{"formula": "Sr10Cu5W4MoO30", "sg": "I4/m", "xc": "HSE06", "max abs(m) in Cu atomic spheres [μB]": 0.77}
{"formula": "ZnTiSn(PO4)3", "sg": "R3c", "xc": "HSE06", "max abs(m) in Ti atomic spheres [μB]": 0.71}
{"formula": "(NH4)2CuBr4·2H2O", "sg": "P42/mnm", "xc": "HSE06", "max abs(m) in Cu atomic spheres [μB]": 0.70}
{"formula": "Cu2FeBr4", "sg": "I-42m", "xc": "HSE06", "max abs(m) in Fe atomic spheres [μB]": 3.52}
{"formula": "Li5WO5", "sg": "C2/m", "xc": "HSE06", "max abs(m) in W atomic spheres [μB]": 0.38}
{"formula": "KCu2UBr8", "sg": "P-1", "xc": "HSE06", "max abs(m) in U atomic spheres [μB]": 1.93, "max abs(m) in Cu atomic spheres [μB]": 0.27, "max abs(m) in Br atomic spheres [μB]": 0.11}
{"formula": "PbIrCl6", "sg": "P-1", "xc": "HSE06", "max abs(m) in Ir atomic spheres [μB]": 0.58}
{"formula": "NaLi2TiBr6", "sg": "P1", "xc": "HSE06", "max abs(m) in Ti atomic spheres [μB]": 0.87}
{"formula": "Cs2KFeOF5", "sg": "I4mm", "xc": "HSE06", "max abs(m) in Fe atomic spheres [μB]": 3.13, "max abs(m) in O atomic spheres [μB]": 0.10}
{"formula": "Ba2FeSnO6", "sg": "P4/mmm", "xc": "HSE06", "max abs(m) in Fe atomic spheres [μB]": 3.59}
{"formula": "Rb2PbRhCl8", "sg": "P-1", "xc": "HSE06", "max abs(m) in Cl atomic spheres [μB]": 0.18, "max abs(m) in Pb atomic spheres [μB]": 0.15}
{"formula": "Na6CuCl8", "sg": "I4/mmm", "xc": "HSE06", "max abs(m) in Cu atomic spheres [μB]": 0.71}
{"formula": "Y2CrSbO7", "sg": "Imma", "xc": "HSE06", "max abs(m) in Cr atomic spheres [μB]": 2.50}
{"formula": "CrV5O12", "sg": "C2", "xc": "HSE06", "max abs(m) in Cr atomic spheres [μB]": 2.45, "max abs(m) in V atomic spheres [μB]": 1.42, "max abs(m) in O atomic spheres [μB]": 0.10}
{"formula": "NiPa2O6", "sg": "Pnnm", "xc": "HSE06", "max abs(m) in Ni atomic spheres [μB]": 1.71}
{"formula": "Sr2VO(PO4)2", "sg": "Cc", "xc": "HSE06", "max abs(m) in V atomic spheres [μB]": 0.74}
{"formula": "BaPtAsO6", "sg": "P312", "xc": "HSE06", "max abs(m) in Pt atomic spheres [μB]": 0.33, "max abs(m) in O atomic spheres [μB]": 0.20}
{"formula": "Sr2FeTeO6", "sg": "P-1", "xc": "HSE06", "max abs(m) in Fe atomic spheres [μB]": 3.41}
{"formula": "Ra2MnPaO6", "sg": "I4/mmm", "xc": "HSE06", "max abs(m) in Mn atomic spheres [μB]": 3.37}
{"formula": "Na2MnIn2O6", "sg": "C2/m", "xc": "HSE06", "max abs(m) in Mn atomic spheres [μB]": 2.75}
{"formula": "KCoIO6", "sg": "P312", "xc": "HSE06", "max abs(m) in Co atomic spheres [μB]": 0.90}
{"formula": "Ca4ZnCoSi4O14", "sg": "P-4", "xc": "HSE06", "max abs(m) in Co atomic spheres [μB]": 2.51}
{"formula": "RbAgIrF6", "sg": "C2", "xc": "HSE06", "max abs(m) in Ir atomic spheres [μB]": 0.54}
{"formula": "AgAl3(BO3)4", "sg": "R32", "xc": "HSE06", "max abs(m) in Ag atomic spheres [μB]": 0.62, "max abs(m) in O atomic spheres [μB]": 0.16}
{"formula": "SrMnF4", "sg": "I4/mcm", "xc": "HSE06", "max abs(m) in Mn atomic spheres [μB]": 4.23}
{"formula": "Sr4Fe2WMoO12", "sg": "P-1", "xc": "HSE06", "max abs(m) in Fe atomic spheres [μB]": 3.91, "max abs(m) in Mo atomic spheres [μB]": 0.87, "max abs(m) in O atomic spheres [μB]": 0.11}
{"formula": "C13H11CuN3O6", "sg": "P-1", "xc": "HSE06", "max abs(m) in Cu atomic spheres [μB]": 0.73}
{"formula": "MnVO4", "sg": "Imma", "xc": "HSE06", "max abs(m) in Mn atomic spheres [μB]": 3.29}
{"formula": "CuPtO2", "sg": "Pmmm", "xc": "HSE06", "max abs(m) in Cu atomic spheres [μB]": 0.64}
{"formula": "α1-Cr2P2O7", "sg": "C2/c", "xc": "HSE06", "max abs(m) in Cr atomic spheres [μB]": 3.16}
{"formula": "SrLa2Co3O9", "sg": "C2/c", "xc": "HSE06", "max abs(m) in Co atomic spheres [μB]": 2.96, "max abs(m) in O atomic spheres [μB]": 0.18}
{"formula": "Ce4PaS10", "sg": "I4/m", "xc": "HSE06", "max abs(m) in Ce atomic spheres [μB]": 0.96}